crystal	symmetry	system	functional	remark	result	observed
Al2PAs	P-6m2	Si substituting for As, 1 in 9	r2SCAN+SOC	-	density of states within about 0.4 eV of the Fermi level 0.204 states/eV per atom	-
CeYSeS	R3m	-	r2SCAN meta-GGA	-	mean interband ε2 from 800 to 2500 nm 30	-
W3VN4	Pm	-	DFT (PBEsol)	-	formation energy -0.45 eV/atom	-
pyrargyrite (Ag3SbS3)	R3c, No. 161	-	HSE06 + SOC	-	undoped Seebeck coefficient with scattering by density of states (900 K) 510 μV/K	-
β-Al0.25Ga1.75O3/β-Al0.75Ga1.25O3 heterojunction grown on β-Ga2O3(010)	-	-	a dielectric-dependent hybrid + SOC	this method failed a lab check: barrier for holes	hole barrier from the first layer into the second 0.0185 eV	-
wolframite-type ScTaO4	P2/c, No. 13	indium substitutional on scandium, 1/8 substitution	HSE06 hybrid DFT	-	lattice constant a 4.806 Å; lattice constant b 5.700 Å; lattice constant c 5.116 Å; mean distance from the doped site to its 6 nearest neighbours 2.158 Å; change in volume per atom 0.506 %	-
MnSn2SbO8	Cmmm, No. 65	-	r2SCAN+U	-	electron density of states mass 2.0 m_e; effective density of conduction states at 300 K 7.1e+19 per cm³; distance to the next conduction band of its spin 2.05 eV; hole mass 4.0 m_e; hole density of states mass 4.1 m_e; effective density of valence states at 300 K 2.1e+20 per cm³	-
Sn4I7Br	P3m1, No. 156	-	r2SCAN+rVV10 shifted to the HSE06 gap	-	computed onset above band gap 0.42 eV; onset of direct absorption at 10 per μm 3.15 eV; direct absorption at 589 nm 0.00 per μm; efficiency of an ideal solar cell 0.5 μm thick by direct absorption 10.1 %	-
Hf-terminated HfB2 (0001) (aluminium diboride structure) with an In (101) overlayer	-	-	r2SCAN+rVV10	-	work of separation 2.96 J/m²; work of adhesion (at most twice the metal's surface energy) 1.03 J/m²; contact angle 0 degrees; spacing 2.49 Å	-
Nb3WIr4	Pmmm, No. 47	neutral vacant tungsten site, W-rich	r2SCAN meta-GGA	-	formation energy 2.05 eV	-
Ti5InGa2	I4/mcm	neutral Ga vacancy, 32-atom cell	AM05	-	density of states within about 0.4 eV of the Fermi level 1.227 states/eV per atom	-
Pu3SnC	Pm-3m	-	r2SCAN meta-GGA	-	site moments (Pu) 4.51 μB; site moments (Sn) -0.27 μB; site moments (C) -0.45 μB	-
LaZnPO	P4/nmm, No. 129	-	HSE06 hybrid DFT	-	computed smallest direct gap 1.331 eV	band gap = 1.5 eV (approximate)
tetragonal KMnF3	I4/mcm, No. 140	-	HSE06 hybrid DFT	-	computed least direct gap 5.32 eV	-
Ca3Zn2	Immm	-	r2SCAN meta-GGA	-	computed band gap 0.00 eV	-
FeB-type LaSi	-	-	r2SCAN meta-GGA	-	rms displacement along one axis at 298 K (La) 0.082 Å; rms displacement along one axis at 298 K (Si) 0.088 Å	-
Ca3Pd2	R-3	-	r2SCAN meta-GGA	-	phonon energy below which half of the resistivity at 77 K lies 8.9 meV	-
Cu3Sn	P63/mmc	+3% biaxial strain in the (11-20) plane, other dimensions held	DFT-LDA	-	density of states within about 0.2 eV of the Fermi level 0.287 states/eV per atom; energy relative to the unstrained cell 20.69 meV/atom; mean in-plane stress, positive in tension 7.452 GPa	-
Mg2PbHg4S7	R3m, No. 160	-	DFT (PBEsol)	-	volume 25.7 Å³/atom	-
PdS2O7	P2_1/c, No. 14	at T = 300 K	r2SCAN meta-GGA	-	frequency below which heat is carried in 100 nm grains (90%) 110 cm-1	-
Cs2BiF6	P-3m1	-	DFT (PBEsol)	-	elastic constant C44 10.40 GPa; Poisson's ratio (Hill average) 0.305; longitudinal speed of sound in a polycrystal 2.499 km/s; transverse speed of sound in a polycrystal 1.323 km/s; elastic Debye temperature 161.4 K	-
AgNb3O8	Ibam, No. 72	at T = 300 K	r2SCAN meta-GGA	-	frequency below which heat is carried (50%) 122 cm-1; frequency below which heat is carried (90%) 548 cm-1	-
Ag2Al2Te3S	C2, No. 5	-	r2SCAN + SOC	-	undoped conductivity over relaxation time (900 K) 0.00017 ×10¹⁸ per Ω m s	-
Nb2N	Pbcn, No. 60	spin-orbit: if heavy	r2SCAN meta-GGA	-	resistivity at 300 K of a square wire 8 nm wide in r2SCAN, with any correction for spin-orbit coupling 32.8 μΩ cm	-
K3SmGa3B12S12I	P6_322, No. 182	-	r2SCAN meta-GGA	-	quadrupole coupling size (Ga) 24.3 MHz; highest NQR line (Ga) 13.2 MHz; field gradient Vzz (I) 0.91 ×10²¹ V/m²; field gradient's asymmetry (I) 0.00; quadrupole coupling size (I) 15.2 MHz; highest NQR line (I) 4.56 MHz	-
MgNiGa2	Cmcm	(130) surface, no spin	r2SCAN+rVV10	-	work function 4.17 eV	-
Y3Fe2Ge4	C2/m, No. 12	-	r2SCAN meta-GGA	-	log moment slope with log volume 0.97; hydrostatic bulk modulus 89.1 GPa	-
parkerite-type Pd3Bi2Se2	-	-	r2SCAN + SOC	The undoped crystal's own electrons and holes change the coefficient by 10 μV/K or more up to 10²¹ per cm³ at 300 K, up to 10²¹ at 600 K and up to 10²¹ at 900 K, and the second set's often at heavier doping and lower temperature too. Those values, of which some even have their sign reversed, hang on the overlap, and on giving electrons and holes the same relaxation time. r2SCAN can close a real gap. HSE06 gives these bands no gap	undoped Seebeck coefficient (best conducting, 300 K) -7 μV/K; undoped Seebeck coefficient (best conducting, 600 K) -13 μV/K; undoped Seebeck coefficient (best conducting, 900 K) -17 μV/K; undoped Seebeck coefficient (second, 300 K) -7 μV/K; undoped Seebeck coefficient (second, 600 K) -13 μV/K; undoped Seebeck coefficient (second, 900 K) -17 μV/K	-
BaScSb	P4/nmm, No. 129	-	r2SCAN+rVV10	-	spin polarisation of the current, negative for the minority spin 63 %; root-mean-square Fermi velocity 2.56 10⁵ m/s; lowest plasma frequency of any direction 1.62 eV; resistivity times mean free path 47.8 10⁻¹⁶ Ω m²; resistivity times mean free path, along the best axis 46.7 10⁻¹⁶ Ω m²; resistivity times mean free path, along the worst axis 50.3 10⁻¹⁶ Ω m²	-
M'-LuTaO4	-	chlorine substitutional on oxygen, at (0.25, 0.08, 0.59), Wyckoff 4g, synthesis conditions most conducive to this defect	r2SCAN with HSE06 band edges	further charges may be stable	formation energy with Fermi level at valence band top (charge +1) -1.72 eV; formation energy with Fermi level at valence band top (charge 0) 3.12 eV; formation energy with Fermi level at valence band top (charge -1) 9.53 eV	-
CaAlGe	P-6m2, No. 187	-	r2SCAN meta-GGA	-	reflectance (450 nm) 44 %; reflectance (550 nm) 46 %; reflectance (633 nm) 47 %; reflectance (650 nm) 47 %	-
CoNi7	Fm-3m	-	r2SCAN meta-GGA	-	plasma frequency 6.74 eV; rms Fermi velocity 4.32 ×10⁵ m/s; resistivity times mean free path 6.19 ×10⁻¹⁶ Ω m²; spin polarisation of current 50 %	-